Formula  Space group  Theory  Calculated band-gap energy [eV]
Cd2HgLi3Sb3  I-4m2, tetragonal  HSE06  0.4